r2SCAN+rVV10 gives LiRaP (No. 62) a hole mass along the b-axis of 0.52 m₀, a hole effective mass along the a axis of 1.1 m₀ and a hole eff. mass (c direction) of 1.2 m₀.

r2SCAN gives KW₂O₅(AsO₄) (No. 19) a hole effective mass along the a axis of 1.7 m₀, a hole eff. mass (c direction) of 17 m₀ and a hole mass along the b-axis of 46 m₀.

r2SCAN+U predicts that Cs2TlMo3F12 (C2/m) has a hole mass along the b-axis of 2.2 m₀ and a hole effective mass along the a axis of 4.2 m₀.

r2SCAN gives Li3LaAs2 (P-3m1) a hole effective mass in the ab plane of 1.2 m₀ and a hole eff. mass (c direction) of 0.25 m₀.

r2SCAN+rVV10 predicts that Na₂CeCdSe₄ (No. 10) has a hole effective mass at 3° from the normal to the bc plane of 0.99 m₀, a hole mass along the b-axis of 1.2 m₀ and a m* of holes at 3° from the c-axis of 1.7 m₀.

r2SCAN predicts that SrGeN2 (P21/c) has a mh* (19° from c*) of 2.0 m₀, a hole mass along the b-axis of 2.8 m₀ and an effective mass of holes at 19° to the a-axis of 4.0 m₀.

r2SCAN+rVV10 predicts that copper aluminum diselenide (No. 84) has a hole effective mass in the ab plane of 1.5 m₀ and a hole eff. mass (c direction) of 0.63 m₀.

r2SCAN+rVV10 predicts that Ba₃ThSe₅S₂ (No. 44) has a hole mass along the b-axis of 0.70 m₀, a hole effective mass along the a axis of 1.3 m₀ and a hole eff. mass (c direction) of 4.2 m₀.

r2SCAN predicts that cesium diuranate (No. 12) has a hole mass along the b-axis of 2.9 m₀, an effective mass of holes at 4° to the a-axis of 3.5 m₀ and a mh* (4° from c*) of 5.8 m₀.

r2SCAN predicts that Cu₅SnO₄(BO₃)₂ (No. 14) has an effective mass of holes at 2° to the a-axis of 3.2 m₀, a hole mass along the b-axis of 5.7 m₀ and a mh* (2° from c*) of 6.8 m₀.

r2SCAN+rVV10 predicts that Tl₂HgBr₄ (No. 12) has a hole mass along the b-axis of 0.72 m₀, a mh* (15° from c*) of 1.1 m₀ and an effective mass of holes at 15° to the a-axis of 3.5 m₀.

r2SCAN gives NaMg₄Os₂H₁₃ (No. 194) a hole effective mass in the ab plane of 7.7 m₀.

r2SCAN gives PrNdS₂F₂ (No. 99) a hole effective mass in the ab plane of 0.47 m₀ and a hole eff. mass (c direction) of 5.3 m₀.

r2SCAN+U gives La₂CoCrO₆ (No. 148) a hole effective mass in the ab plane of 4.9 m₀ and a hole eff. mass (c direction) of 3.0 m₀.

r2SCAN+rVV10 gives ZnGa₂Br₈ (No. 12) a hole mass along the b-axis of 0.98 m₀, a hole effective mass at 31° from [101] of 5.0 m₀ and a hole effective mass at 9° from [101̄] of 8.8 m₀.

r2SCAN+rVV10 gives C₁₃H₈CuN₇S (No. 11) a hole effective mass along the a axis of 0.62 m₀ and a hole effective mass mh* normal to the (001) plane of 9.2 m₀.